* Ti5Ga (space group Cmmm), +3% uniaxial strain along [001]: GGA-PBEsol lowest Γ-point phonon frequency excluding acoustic modes (imaginary reported as negative) 149.6 cm⁻¹
* Al13Cr4Ge4 (space group F-43m): r²SCAN G-modulus 70.6 GPa, Young's modulus of elasticity 173 GPa, Poisson's ratio ν 0.23, mass density 4.27 g/cc, bulk modulus B 105 GPa, universal anisotropy index A^U 0.12
* AuCoSc2C (space group P4/mmm): r²SCAN (remark: metallic, and in good metals electrons carry most of the heat) K/μ 1.86, speed of longitudinal sound waves 5.46 km/s, sound velocity vT (shear mode) 3.05 km/s, average speed of sound 3.40 km/s, TD 407 K, minimum lattice thermal conductivity 1.0 W/(m K)
* CoCuTl2O4 (space group Fddd): r²SCAN+U+rVV10 E_form -0.71 eV per atom
* Ga2La6ON (space group Fm-3m): r²SCAN+rVV10 R(450 nm) 58 %, R(550 nm) 55 %, R(633 nm) 63 %, R(650 nm) 64 %
* CdCoAuTa (space group I-4m2): r²SCAN D(E) averaged from about 0.4 eV below to about 0.4 eV above EF 0.396 states/eV per atom, spin polarization near the Fermi level -19.13 %, highest spin magnetic moment among all atomic sites 1.553 μB
* ZrCrSi (space group Pnma): r²SCAN (remark: metallic, and in good metals electrons carry most of the heat) K/μ 1.41, speed of longitudinal sound waves 6.51 km/s, sound velocity vT (shear mode) 3.93 km/s, average speed of sound 4.34 km/s, TD 508 K, minimum lattice thermal conductivity 1.2 W/(m K)
* PbRb4P2Se8 (space group Ibam): r²SCAN+rVV10 mh* (∥ c) 2.1 mₑ, effective hole mass parallel to a 5.8 mₑ, hole effective mass along [010] 9.8 mₑ
* spinel Sn3N4, O_N, in equilibrium with the competing phases the host would decompose into: r²SCAN with HSE06 band edges (remark: Its formation energy is below zero at every Fermi level, so either the crystal takes up this defect in bulk, or a competing phase that would limit it isn't listed) defect formation energy E^f for a mid-gap Fermi level -0.99 eV
* Mg6SnAl (space group P4/mmm): PET-MAD-S 1.6 (machine-learned potential) cell volume per atom 21.4 Å^3/atom
* ZrHfSe3Te (space group P3m1), -0.75% axial strain in the [1-100] direction: r²SCAN+D3(BJ) lowest Γ-point phonon frequency excluding acoustic modes (imaginary reported as negative) 21.65 cm⁻¹
* As2OS2 (space group P-1): r²SCAN+D4 net magnetic moment μ 0.00 μB/atom
* ZnPt2CaSr (space group Imm2): r²SCAN interband part of Im ε(ω) at a photon energy of 3 eV 8.6, interband part of Im ε(ω) at a photon energy of 5 eV 6.0
* SnCdCu2Te2Se2 (space group C2): r²SCAN+rVV10 E_form -0.33 eV per atom
* Bi7In12Mg (space group R-3): r²SCAN+rVV10 average Bader volume of Mg 9.5 Å3, average Bader volume of In 26.3 Å3, average Bader volume of Bi 35.8 Å3
* CrGdSO6 (space group P-31c): r²SCAN+U Gd 5d orbital occupancy per atom 1.1, occupied Gd 5d band center relative to the valence band maximum -4.45 eV, Gd 4f orbital occupancy per atom 7.1, occupied Gd 4f band center relative to the valence band maximum -3.60 eV, Cr 3d orbital occupancy per atom 4.1, occupied Cr 3d band center relative to the valence band maximum -2.02 eV
* Ba3Se2S (space group Immm), holes in the valence band: r²SCAN+SOC 600 K Seebeck coefficient when doped to 1e+18 carriers per cubic centimeter 692 μV K⁻¹, 600 K Seebeck coefficient when doped to 1e+19 carriers per cubic centimeter 495 μV K⁻¹, 600 K Seebeck coefficient when doped to 1e+20 carriers per cubic centimeter 304 μV K⁻¹, 600 K Seebeck coefficient when doped to 1e+21 carriers per cubic centimeter 140 μV K⁻¹
* Ag2RbBr2Cl (space group P21/m): r²SCAN+rVV10 shifted to the HSE06 gap energy at which direct absorption first reaches 1 per micrometre 3.12 eV, computed E_onset − Eg 0.16 eV, energy at which direct absorption first reaches 10 per micrometre 4.09 eV, direct contribution to the absorption coefficient at 589 nm 0.00 per μm, maximum theoretical PV efficiency for a 0.5-micrometer-thick absorber (direct absorption only) 3.3 %
* Au5Sc4Ca(111) surface (space group P4/mmm): r²SCAN work function 3.37 eV
* trigonal SnS2 (0001)/InSe (0001) [P63/mmc] heterojunction: r²SCAN+rVV10 with HSE06 band edges hole barrier from the film into the substrate -1.45 eV, electron barrier from the substrate into the film -0.292 eV
* Y3LuAs2SbBi (space group Pm): PET-OMat-S (machine-learned potential) E_form -1.23 eV per atom
* Zn5O4F2 (space group Pnnm): a fit to the RPA's screening (on r²SCAN's bands) reciprocal screening length 1.39 Å⁻¹
* NbNi9Al2 (space group P4/mmm): r²SCAN unscreened free-carrier plasma energy ħω_p 2.52 eV, minimum Drude plasma frequency over polarization directions 2.16 eV, energy of the lowest-lying plasmon 17.77 eV, −ε1/ε2 at 633 nm 0.28, solar energy absorption of an opaque layer 35 %, visible light transmission (VLT) through a 10 nm film 16 %
* ZnMgPoTe (space group Cc): r²SCAN hole effective mass mh* harmonically averaged over directions 0.319 mₑ